{"compound": "L21 Co2NbAl", "method": "r²SCAN", "formation energy from the elements [eV per atom]": -0.46}
{"compound": "MnF2·H2O", "space_group": "Amm2", "method": "r²SCAN+U", "crystallographic density Dx [g/cm³]": 3.01, "energy above the lowest-energy combination of other phases [meV atom⁻¹]": 7}
{"compound": "Sc2Rh6B", "space_group": "Fm-3m, No. 225", "method": "r²SCAN", "crystallographic density Dx [g/cm³]": 9.44, "energy above the lowest-energy combination of other phases [meV atom⁻¹]": -76, "cohesion energy [eV per atom]": 6.02, "density of states at the Fermi level [per eV per atom]": 0.59}
{"compound": "U2AsS", "space_group": "R-3m, No. 166", "method": "r²SCAN", "calculated Eg [eV]": 0.00}
{"compound": "KSrFeIrO6", "space_group": "I-4, No. 82", "method": "r²SCAN+U", "net magnetic moment μ [Bohr magnetons per atom]": 0.00}
{"compound": "ZrWGe2", "space_group": "P-6m2, No. 187", "method": "r²SCAN", "crystallographic density Dx [g/cm³]": 9.424, "avg. NN distance rNN [Å]": 2.571, "lattice parameter a [Å]": 3.937, "c-axis length [Å]": 5.517, "mean distance d_avg of the 7 nearest atoms from the Ge site [Å]": 2.636}
{"compound": "ScRu3Si2", "space_group": "P6/mmm, No. 191", "method": "r²SCAN", "remark": "the magnetic order is undecided", "maximum local magnetic moment [Bohr magnetons]": 0.35, "magnetisation μ0M [T]": 0.12, "absolute value of the spin polarization at EF [%]": 18, "E(lowest non-FM order) − E(FM) [meV per magnetic atom]": 3.5}
{"compound": "KCa(OH)3", "space_group": "R3c, No. 161", "method": "r²SCAN+rVV10", "crystallographic density Dx [g/cm³]": 2.22, "energy above the lowest-energy combination of other phases [meV atom⁻¹]": 46, "cohesion energy [eV per atom]": 4.13}
{"compound": "TiPdGe", "space_group": "F-43m", "method": "HSE03", "calculated Eg [eV]": 0.85}
{"compound": "nitrogen-doped Cu2O with a dopant concentration of 10^15.1 cm⁻³, grown at 700 °C and anion share 0", "method": "r²SCAN", "log₁₀(p/cm⁻³)": 19.39}
{"compound": "Li4Mn2Sb3", "space_group": "Imm2, No. 44", "method": "r²SCAN", "maximum local magnetic moment [Bohr magnetons]": 4.30, "magnetisation μ0M [T]": 0.52, "absolute value of the spin polarization at EF [%]": 100, "E(lowest non-FM order) − E(FM) [meV per magnetic atom]": 44}
{"compound": "2H-WTe2", "system": "two-dimensional structure, 4-layer slab", "method": "rev-vdW-DF2", "cleaving energy [J/m^2]": 0.35}
{"compound": "(100) BaSrBi surface", "space_group": "Imm2, No. 44", "system": "10.3 Å thin film", "method": "PBEsol", "calculated Eg [eV]": 0.00}
{"compound": "RbRu2O5(OH)", "space_group": "Cm, No. 8", "system": "j: 0.9, double counting: following, kelvin: 600", "method": "PBEsol+DMFT at 600 K with J = 0.9 eV", "spectral weight on magnetic ions normalised to the total at the poorer edge of the DMFT energy gap, assigned 0 if there is no gap or a broad band sets it [%]": 53}
{"compound": "ordered Ge0.75Si0.25", "space_group": "P-4m2, No. 115", "method": "PBE", "formation energy from the elements [eV per atom]": 0.02}
{"compound": "BaY2PdO5", "space_group": "P4/mbm, No. 127", "method": "r²SCAN", "net magnetic moment μ [Bohr magnetons per atom]": 0.00}